r2SCAN run on Sr5Sn3 (I4/mcm) finished: percent expansion of the a axis for 1% volume expansion = 0.27, percent change in lattice parameter c per 1% change in volume = 0.47
r2SCAN run on MnAlSi (Pnma) finished: percent expansion of the a axis for 1% volume expansion = 0.35, relative change in lattice constant b (%) for a volume expansion of 1% = 0.34, percent change in lattice parameter c per 1% change in volume = 0.30
r2SCAN run on 6H-BaRuO3 (P63/mmc) finished: percent expansion of the a axis for 1% volume expansion = 0.33, percent change in lattice parameter c per 1% change in volume = 0.34
r2SCAN run on BaSeO₃ (P2₁/m) finished: percent expansion of the a axis for 1% volume expansion = 0.25, relative change in lattice constant b (%) for a volume expansion of 1% = 0.29, percent change in lattice parameter c per 1% change in volume = 0.54
r2SCAN+rVV10 run on Ba₅Sb₄ (Cmce) finished: percent expansion of the a axis for 1% volume expansion = 0.37, relative change in lattice constant b (%) for a volume expansion of 1% = 0.31, percent change in lattice parameter c per 1% change in volume = 0.32
r2SCAN run on CuAl₃P₂Se₂ (P4̄m2) finished: percent expansion of the a axis for 1% volume expansion = 0.32, percent change in lattice parameter c per 1% change in volume = 0.36
r2SCAN run on Ba₄GeP (P4/mmm) finished: percent expansion of the a axis for 1% volume expansion = 0.33, percent change in lattice parameter c per 1% change in volume = 0.34
r2SCAN+rVV10 run on α-Bi₂O₂(SeO₃) finished: percent expansion of the a axis for 1% volume expansion = 0.48, relative change in lattice constant b (%) for a volume expansion of 1% = 0.31, percent change in lattice parameter c per 1% change in volume = 0.22
r2SCAN run on BaPdSi3 (I4mm) finished: percent expansion of the a axis for 1% volume expansion = 0.29, percent change in lattice parameter c per 1% change in volume = 0.42
r2SCAN+U run on Ba₂Ti₆O₁₃ (C2/m) finished: percent expansion of the a axis for 1% volume expansion = 0.56, relative change in lattice constant b (%) for a volume expansion of 1% = 0.19, percent change in lattice parameter c per 1% change in volume = 0.28
r2SCAN+rVV10 run on Sb₂Te₃ (C2/m) finished: percent expansion of the a axis for 1% volume expansion = 0.20, relative change in lattice constant b (%) for a volume expansion of 1% = 0.08, percent change in lattice parameter c per 1% change in volume = 0.75
r2SCAN run on Ti2GeSi3 (C2221) finished: percent expansion of the a axis for 1% volume expansion = 0.35, relative change in lattice constant b (%) for a volume expansion of 1% = 0.41, percent change in lattice parameter c per 1% change in volume = 0.25